First-principles data

- monoclinic Sr4YPt4 (space group C2/m, no. 12): r2SCAN volume of the unit cell (Z = 2) 499.9 Å³